According to PET-OMAD-S (machine-learned potential), C2CoY [Amm2] has a cell volume (Z = 2) of 93.14 Å³ and a volume per atom of 11.64 Å³.

According to DFT (r2SCAN), BaCu3NbO5 [P1] has a cell volume (60 atoms) of 849.0 Å³ and a volume per atom of 14.15 Å³.

At the DFT (r2SCAN) level, CuMg3O4 [I4/mmm] shows a cell volume (Z = 2) of 147.8 Å³.

At the PET-OMat-S+D3(BJ) (machine-learned potential) level, t-O2Zr shows a cell volume of 67.85 Å³, a number of formula units Z of 2 and a volume per atom of 11.31 Å³.

At the PBEsol+D3(BJ) level, γ-GaSe [R3m] shows a cell volume (hexagonal axes) of 277.4 Å³ and a number of formula units Z of 6.

According to DFT (PBE), WMoN2 [P-3m1] (remark: doubtful: the cells may differ in a second way, such as a distortion that only some of them made, so their differences needn't come from the stated change) has a cell volume of 40.54 Å³ and a number of formula units Z of 1.

At the OFR2 level, MgLa2C2 [I4/mmm] shows a cell volume of 208.9 Å³ and a number of atoms in the cell of 10.

According to DFT (r2SCAN), NbTi2Zn [P4/mmm] has a cell volume of 67.16 Å³ and a number of formula units Z of 1.

According to DFT (r2SCAN), Ca2Ga3Si [Pmm2] has a cell volume (6 atoms) of 133.1 Å³.

According to HSE06+D3, monoclinic NaNiO2 has a cell volume of 75.44 Å³ and a number of formula units Z of 2.

At the DFT (PBEsol) level, As2CuK2Rb3 [R-3m] shows a cell volume (hexagonal axes, Z = 3) of 766.1 Å³.

According to DFT (PBEsol), Ge2STe [I-42d] has a cell volume of 382.9 Å³ and a number of atoms in the cell of 16.

At the PET-OMAD-S (machine-learned potential) level, BiS3Sc [R3c] shows a cell volume (hexagonal axes) of 700.9 Å³ and a number of formula units Z of 6.

At the r2SCAN+rVV10 level, InTh5Te4 [P2/m] shows a cell volume (Z = 2) of 572.0 Å³.

At the DFT (PBEsol) level, HfNO2Y [I2_12_12_1] shows a cell volume of 256.2 Å³ and a number of atoms in the cell of 20.

According to PBE+D3, O2PbSnSr6 [P4/mmm] has a cell volume (Z = 1) of 271.9 Å³.

According to PET-OMat-S (machine-learned potential), Mg2Pd [P-3m1] has a cell volume of 106.7 Å³ and a number of formula units Z of 2.

According to r2SCAN+SOC, CaH6IrLi [F-43m] has a cell volume (Z = 4) of 344.4 Å³.

At the MACE-MPA-0 (machine-learned potential) level, NiZr2 [I4/mcm] shows a cell volume of 224.4 Å³, a number of atoms in the cell of 12 and a volume per atom of 18.70 Å³.

According to hybrid DFT (HSE06), CLaSi2V2 [P4/mmm] has a cell volume of 91.09 Å³ and a number of formula units Z of 1.

At the DFT (PBE) level, NiRu [P4/mmm] shows a cell volume (2 atoms) of 24.77 Å³.

At the PET-MAD-S 1.6+D3(BJ) (machine-learned potential) level, C2H12N12O4 [C2/c] shows a cell volume of 1075 Å³ and a number of formula units Z of 4.

At the r2SCAN+U level, AsCeMnO5 [C2/c] shows a cell volume (32 atoms) of 542.7 Å³.

At the r2SCAN+rVV10 level, Se4TeY5 [C2/m] shows a cell volume of 493.0 Å³, a number of formula units Z of 2 and a volume per atom of 24.65 Å³.